Task: estimate the r2SCAN result for Mg3Sn5 (Cmmm, #65).
Answer: D(E_F) with spin-orbit interaction 0.42 per eV per atom

Task: estimate the PBEsol result for Ge4Sn2S4TeSe (Cm, #8).
Answer: G_VRH 27.36 GPa, polycrystalline Young's modulus (Hill) 68.63 GPa, largest normal-mode wavenumber at the simulation cell's Brillouin-zone center 246.4 cm^-1, Ge2SnS2Se–Ge2SnS2Te mixing energy (P3m1 endmembers as reference) 3.454 meV per atom, ν_H 0.254 and aggregate compressional wave velocity V_P 3.945 km/s

Q: What does r2SCAN+rVV10 give for AuNb4Te8 (R-3m, #166)?
A: The net magnetization is 0.09 μB per atom.

Q: What does r2SCAN give for HfTi2Al (Cmcm, #63)?
A: The K_0 is 111 GPa.

Task: estimate the r2SCAN+rVV10 result for BaGa2Se4 (I422, #97).
Answer: distance to the convex hull 8 meV per atom, atomization energy per atom 3.99 eV/atom and density ρ 4.93 g/cm^3
As measured, BaGa2Se4 (SrAl2Se4 type, Cccm) has a density of 4.78 g/cm³ (directly measured density).

Task: estimate the r2SCAN+SOC result for electrons in CrP2 (C2/m) (remark: The undoped crystal's own electrons and holes change the coefficient by 10 μV/K or more up to 10²¹ per cm³ at 300 K, up to 10²¹ at 600 K and up to 10²¹ at 900 K, and the second set's often at heavier doping and lower temperature too. Those values, of which some even have their sign reversed, hang on the overlap, and on giving electrons and holes the same relaxation time. r2SCAN can close a real gap. HSE06 gives these bands no gap).
Answer: thermoelectric power (TEP) at 600 K with doping of 1e+18 per cubic centimetre 17 uV/K, thermoelectric power (TEP) at 600 K with doping of 1e+19 per cubic centimetre 17 uV/K, thermoelectric power (TEP) at 600 K with doping of 1e+20 per cubic centimetre 17 uV/K and thermoelectric power (TEP) at 600 K with doping of 1e+21 per cubic centimetre 15 uV/K

Q: What does r2SCAN+DMFT at 600 K with a fixed double counting, paramagnetic give for MnCu7 (Fm-3m)?
A: The paramagnetic DMFT band gap is 0.0 eV, the max. local √⟨m_z²⟩ (DMFT) is 3.60 μ_B and the max. long-lived local moment m_z (DMFT, PM phase) is 3.50 μ_B.

Q: What does r2SCAN give for La2IrAl3 (R-3m, #166)?
A: The La 5d partial density of states at the Fermi level per eV per La atom is 0.45, the La 4f partial density of states at the Fermi level per eV per La atom is 0.064, the Ir 5d partial density of states at the Fermi level per eV per Ir atom is 0.34 and the Al 3p partial density of states at the Fermi level per eV per Al atom is 0.16.

Q: What does r2SCAN give for LaY2AlO (P4/mmm, #123)?
A: The average Bader charge of La is 1.00 e, the average Bader charge of Y is 1.29 e, the average Bader charge of Al is -2.01 e and the average Bader charge of O is -1.56 e.

Task: estimate the LDA result for HfZr3O (Pm-3m).
Answer: lowest zone-center optical phonon frequency (negative if imaginary) 141.7 cm^-1

Q: What does LDA give for In3Al3P5Sb (P3m1, #156)?
A: The density of electronic states g(E) within roughly 0.4 eV on either side of the Fermi level is 0.092 states/eV per atom.

Task: estimate the r2SCAN+rVV10 result for TaAu3Po4 (P-43m, #215).
Answer: average Bader charge of Ta 1.34 e, average Bader charge of Au -0.52 e and average Bader charge of Po 0.06 e

Q: What does r2SCAN give for Mg2In5 (I4/mmm, #139)?
A: The electronic DOS at the Fermi energy is 0.29 per eV per atom.

Q: What does r2SCAN+rVV10 give for KTl2YBr6 (R3, #146)?
A: The K 3p orbital occupancy per atom is 6.0, the centroid of the occupied K 3p PDOS (E_VBM = 0) is -11.96 eV, the Tl 6s orbital occupancy per atom is 2.0, the centroid of the occupied Tl 6s PDOS (E_VBM = 0) is -3.17 eV, the Tl 6p orbital occupancy per atom is 0.7 and the Y 4d orbital occupancy per atom is 1.7.

Q: What does r2SCAN+rVV10 give for C8H20O4P2Se5 (P-1, #2)?
A: The average Bader charge of C is 0.20 e, the average Bader charge of H is 0.04 e, the average Bader charge of P is 2.08 e, the average Bader charge of O is -1.36 e and the average Bader charge of Se is -0.22 e.

Q: What does r2SCAN shifted to the HSE06 gap give for β-strontium carbodiimide?
A: The refractive index in the long-wavelength limit is 1.77, the clamped-ion dielectric permittivity ε(∞) is 3.15, the optical constant n at 589 nm is 1.81, the long-wavelength birefringence is 0.485, the birefringence (λ = 589 nm) is 0.527 and the Abbe coefficient is 34.

Q: What does r2SCAN give for MgCd3SeTe3 (P3m1, #156) (uniaxial strain ∥ [11-20]: +1.5%)?
A: The V/N is 33.4 A^3/atom.

Q: What does r2SCAN give for Ti2IrGa3 (P63/mmc, #194)?
A: The K_0 is 160 GPa.

Task: estimate the r2SCAN with HSE06 band edges result for F_S in vysotskite (palladium monosulfide) (remark: further charges may be stable).
Answer: E(+/0) - E_VBM 0.83 eV and E_CBM - E(+/0) 0.02 eV

Task: estimate the r2SCAN+rVV10 result for TeSe2 (P1).
Answer: elastic tensor component C44 23.7 GPa, elastic tensor component C55 7.8 GPa, elastic tensor component C66 25.6 GPa, elastic tensor component C14 -9.3 GPa, elastic tensor component C15 0.5 GPa and elastic tensor component C16 -0.5 GPa

Task: estimate the HSE06 result for NiPtHfO6 (P42nm, #102).
Answer: calculated minimum direct band gap 0.70 eV

Q: What does r2SCAN+rVV10 give for amorphous Ge44Te28Se28 (at.%) (remark: a learned potential made the glass)?
A: The density ρ is 5.124 g/cm^3, the E-modulus is 29.284 GPa, the mean coordination number (MCN) is 2.867, the average bond distance is 2.593 Å and the energy of formation is -0.046 eV/atom.

Q: What does r2SCAN give for VNi5Cu2 (I4/mmm, #139)?
A: The elastic tensor component C11 is 294 GPa, the elastic tensor component C12 is 163 GPa, the elastic tensor component C13 is 185 GPa, the elastic tensor component C33 is 266 GPa, the elastic tensor component C44 is 130 GPa and the elastic tensor component C66 is 132 GPa.

Task: estimate the r2SCAN+U result for CaMnFeF6 (P42nm, #102) (at a temperature of 300 K).
Answer: third-order force as a percentage of the second-order force for classical thermal displacements 24, 100 × τ_4ph⁻¹/τ_total⁻¹ for heat-carrying modes 22 and off-diagonal contribution to lattice thermal conductivity in percent 23